We ran r2SCAN meta-GGA on orthorhombic SrGa₂O₄ (space group Ama2) and found that its closest Ga–O contact distance is 1.83 Å and its closest Sr–O contact distance is 2.48 Å. When orthorhombic C₆H₁₂BNO₆ (space group C222₁) is calculated with r²SCAN+rVV10, the closest H–N contact distance is 1.02 Å, the closest C–H contact distance is 1.09 Å, the closest C–O contact distance is 1.22 Å and the closest B–O contact distance is 1.43 Å. When La3MoO7 (space group P212121) is calculated with r²SCAN+U, the closest Mo–O contact distance is 1.86 Å and the closest La–O contact distance is 2.33 Å. We ran r2SCAN meta-GGA on orthorhombic YbPtIn₂ (space group Cmcm) and found that its closest Pt–In contact distance is 2.77 Å and its closest Yb–Pt contact distance is 2.97 Å.